Calculations on LaTe<sub>2</sub> (P4/nmm) with r²SCAN+rVV10 yield a net spin moment of 0.00 μB/atom. Calculations on Ru<sub>2</sub>FeAl (Fm-3m) with r²SCAN yield a net spin moment of 0.00 μB/atom. With HSE12, we obtain for Ti<sub>2</sub>ZrMoS<sub>8</sub> (P2/m) (under uniaxial strain of -2.25% in the [100] direction) a net spin moment of 0.17 μB/atom. Calculations on Y<sub>2</sub>CoPd (P4/mmm) with r²SCAN yield a net spin moment of 0.22 μB/atom. Calculations on Ni8OSe15 (P1) with HSEsol yield a net spin moment of 0.00 μB/atom. Calculations on MgCdO<sub>2</sub> (R-3m) with HSE yield a net spin moment of 0.00 μB/atom. Calculations on Hf<sub>4</sub>Ta<sub>4</sub>MnFe<sub>7</sub> (P-43m) with OFR2 yield a net spin moment of 0.18 μB/atom. Calculations on Sr<sub>3</sub>Bi<sub>4</sub>O<sub>9</sub> (P3) with r²SCAN+rVV10 yield a net spin moment of 0.00 μB/atom. With HSE, we obtain for a (010) slab of FeCo<sub>2</sub>B (Pnma) (film thickness 16.3 Å) a net spin moment of 1.54 μB/atom. With r²SCAN, we obtain for La<sub>4</sub>FeZn (C2/c) a net spin moment of 0.14 μB/atom. With LDA, we obtain for MgTc (Pm-3m) a net spin moment of 0.00 μB/atom. Calculations on Li2LuScCO2 (P21/m) with r²SCAN yield a net spin moment of 0.00 μB/atom.